DFT results

Crystal, Space group, Case, Functional, Remark, Result
CdSb2, "I4122, no. 98", -, r2SCAN+rVV10, -, formation energy 0.0 eV per atom
La2PoO2, "I4/mmm, no. 139", -, r2SCAN shifted to the HSE06 gap, -, refractive index at 589 nm (across c) 3.00; refractive index at 589 nm (along c) 2.64
NiAlAtO6, P42nm, -, r2SCAN+U shifted to the HSE06 gap, -, refractive index at 589 nm (across c) 3.14; refractive index at 589 nm (along c) 3.25
Y6O, "Pnma, no. 62", -, DFT (r2SCAN), -, mean Bader charge (Y) 0.30 e; mean Bader charge (O) -1.60 e
Re3Ir, "Pm-3m, no. 221", "+2% biaxial strain in (001), no Poisson relaxation", DFT (LDA), -, density of states within about 0.2 eV of the Fermi level 0.763 states/eV per atom; mean Fermi velocity 5.361 10⁵ m/s
SrCa5O6, "C2/m, no. 12", "N incorporated on the O sublattice, 4i position, fractional coordinates 0.26, 0, 0.74", r2SCAN with HSE06 band edges, further charges may be stable, zero phonon line (electron capture at charge 0) 2.64 eV; relaxation energy (electron capture at charge 0) 0.94 eV; mean phonon energy (electron capture at charge 0) 51 meV; lower bound on the Huang Rhys factor (electron capture at charge 0) 18.3; emission peak if radiative (electron capture at charge 0) 1.69 eV
K2WCl2F4, C2/m, -, r2SCAN+U, -, hole mass (along b) 12 m_e; hole mass (along c) 25 m_e
LaI3, Cmcm, -, r2SCAN+rVV10 and r2SCAN, -, electron Frohlich coupling 2.84; electron polaron binding 52 meV; electron polaron mass 2.6 m_e; hole Frohlich coupling 2.05; hole polaron binding 38 meV; hole polaron mass 1.1 m_e
MnCl2·H2O, "Pnma, no. 62", -, r2SCAN+U+rVV10, -, field gradient Vzz (Mn) -2.28 ×10²¹ V/m²; field gradient's asymmetry (Mn) 0.45; quadrupole coupling size (Mn) 18.2 MHz; highest NQR line (Mn) 5.27 MHz; field gradient Vzz (O) -16.0 ×10²¹ V/m²; field gradient's asymmetry (O) 0.61
Ca2PtSi2, "C2/m, no. 12", -, DFT (r2SCAN), -, absorption of a small sphere in water (400 to 700 nm) 16 μm²/μm³; absorption of a small sphere in water (700 to 1350 nm) 9.0 μm²/μm³
SnGe2Pb2, "Imm2, no. 44", -, hybrid DFT (HSE06), -, calculated band gap 0.0 eV
RhPt7Bi2Sb2, "I4/mmm, no. 139", -, DFT (r2SCAN), -, "electrons per atom (filled shells, Bi 6p) 3.0; band centre from the Fermi level (filled shells, Bi 6p) -3.57 eV; electrons per atom (filled shells, Sb 5s) 1.7; band centre from the Fermi level (filled shells, Sb 5s) -10.04 eV; electrons per atom (filled shells, Sb 5p) 3.1; band centre from the Fermi level (filled shells, Sb 5p) -4.18 eV"
RaOs2F12, P-1, -, r2SCAN+rVV10, -, field gradient Vzz (Ra) 9.04 ×10²¹ V/m²; field gradient's asymmetry (Ra) 0.40
Hf3Nb2C4, "C2/m, no. 12", -, PBEsol+DMFT, -, largest lasting moment of a d shell in the paramagnet 0.039 μB; largest instantaneous moment of a d shell 1.667 μB; mass enhancement of the quasiparticles 1.047
BaLaCuO4, "I4mm, no. 107", 300 K, DFT (r2SCAN), -, lattice thermal conductivity (a) 3.5 W/(m K); lattice thermal conductivity (b) 3.5 W/(m K); lattice thermal conductivity (c) 2.8 W/(m K)
YWN3, "R3c, no. 161", hole carriers, r2SCAN with spin–orbit coupling, -, Seebeck coefficient at 900 K (doping 1e+18 per cm³) 828 μV/K; Seebeck coefficient at 900 K (doping 1e+19 per cm³) 630 μV/K; Seebeck coefficient at 900 K (doping 1e+20 per cm³) 432 μV/K; Seebeck coefficient at 900 K (doping 1e+21 per cm³) 238 μV/K
FeAg12In3, "P4/mmm, no. 123", -, MACE-MPA-0 (machine-learned potential), -, lowest optical phonon at the zone centre (negative if imaginary) 34.66 cm⁻¹
AgIrO4, "P-1, no. 2", -, hybrid DFT (HSE06), -, calculated band gap 0.5 eV
Ca4GeSe5, "I4, no. 79", -, r2SCAN+rVV10, -, hole mass (in the ab plane) 4.2 m_e; hole mass (along c) 0.31 m_e
cubic diamond (C), -, substitutional Sn next to substitutional Mg, hybrid DFT (HSE06), -, transition level above valence band (+2/+1) 0.05 eV; transition level below conduction band (+2/+1) 5.25 eV; transition level above valence band (+1/0) 0.78 eV; transition level below conduction band (+1/0) 4.52 eV; transition level above valence band (0/-1) 4.77 eV; transition level below conduction band (0/-1) 0.53 eV
FeTiO3, P-1, -, "HSE06, on the structure from r2SCAN+U", -, electronic permittivity 5.27
DyCr6Ge6(011) surface, "Amm2, no. 38", "terminated by 2 Ge, with Dy beneath", DFT (r2SCAN), -, work function 3.9 eV
"Mg0.5Hg0.5Te–Mg0.875Hg0.125Te heterointerface, strained to CdTe (001)", -, -, HSE06 with spin–orbit coupling, -, electron barrier from the first layer into the second 0.884 eV; hole barrier from the first layer into the second 0.408 eV; calculated first layer's gap 1.164 eV; calculated second layer's gap 2.456 eV
MgAg3Zn, "C2/c, no. 15", -, DFT (r2SCAN), -, reflectance (450 nm) 63 %; reflectance (550 nm) 72 %; reflectance (633 nm) 83 %; reflectance (650 nm) 84 %